Pd2CuAl intermetallic (space group No. 225)
functional: DFT-r2SCAN
density of states at the Fermi energy: 0.39 per eV per atom

SnBi intermetallic (space group No. 44)
functional: r²SCAN+rVV10
density of states at the Fermi energy: 0.53 per eV per atom

Rb2VI5Br (space group No. 42)
functional: r²SCAN+U+rVV10
density of states at the Fermi energy: 0.40 per eV per atom

ZrVCr intermetallic (space group No. 74)
functional: DFT-r2SCAN
density of states at the Fermi energy: 1.21 per eV per atom